DFT results

formula; symmetry; functional; result
InAl4As5; I-4m2; r2SCAN+rVV10; "unit cell volume 474.2 Å³; number of formula units Z 2"
La2MgNi3P4; P-4m2; r²SCAN; "unit cell volume 165.2 Å³; number of formula units Z 1"
LiCd2AlS4; P2_1; r2SCAN+rVV10; unit cell volume (16 atoms) 354.2 Å³
Ba3FeTc2O9; P-3m1; r2SCAN+U; unit cell volume (Z = 1) 195.0 Å³
C18H10F6; P-1; rVV10; "volume of the unit cell (34 atoms) 338.5 Å³; volume per atom 9.956 Å³"
PdNi3Au3In3; P3m1; PBEsol; "cell volume 169.0 Å³; number of atoms in the cell 10; volume per atom 16.90 Å³"
ordered In0.6Al0.4P; I-4m2; AM05; cell volume (20 atoms) 474.2 Å³
Ta3MoSnP3; Amm2; r2SCAN+D3(BJ)-ATM; unit-cell volume (16 atoms) 266.6 Å³
Sn2BiSbTe5; P1; PBEsol; cell volume (9 atoms) 297.8 Å³
cubic diamond (carbon); -; LDA; unit cell volume (8 atoms) 44.96 Å³
ScTa2In4; I4/mmm; PET-MAD-S 1.6 (machine-learned potential); "volume of the unit cell 293.5 Å³; number of atoms in the cell 14; volume per atom 20.97 Å³"
CaCu9Cd2; P4/mbm; PET-OMat-S (machine-learned potential); "unit-cell volume (Z = 2) 357.9 Å³; volume per atom 14.91 Å³"
YScIn6; P4/mmm; LDA; unit cell volume (8 atoms) 177.5 Å³
LiCd2GaTe4; I-42m; r²SCAN; "conventional cell volume 522.8 Å³; number of atoms in the cell 16"
TiBiSe2; P-6m2; SevenNet-l3i5 (machine-learned potential); "cell volume 97.77 Å³; number of formula units Z 1"
ordered Hg0.8Zn0.2Se; R3m; r²SCAN; "volume of the conventional unit cell (hexagonal axes) 842.7 Å³; number of atoms in the cell 30"